intermetallic Mo₂NiPd₆ (Fmmm) | r²SCAN | ⟨μ_spin(Ni)⟩ including induced moments 1.21 μ_B